Simulation summary

Formula	Space group	Functional	Result
Pd₃Mo	R-3m, #166	DFT-HSE06	conventional cell volume (hexagonal axes) 178.3 Å³; number of formula units Z 3; volume per atom 14.86 Å³
Zn₃Li₄S₅	R3m, #160	DFT-r2SCAN	conventional cell volume (hexagonal axes, Z = 3) 642.2 Å³